First-principles data

| Formula | Symmetry | Theory | Shortest phase-matched harmonic [nm] | Birefringence at 1064 nm | Walk-off of the best phase-matched direction at 1064 nm [degrees] |
|---|---|---|---|---|---|
| HfZr3O8 | I-42m | crystal optics for second-harmonic generation (r²SCAN's bands, shifted to HSE06's gap) | 301 | 0.113 | 3.0 |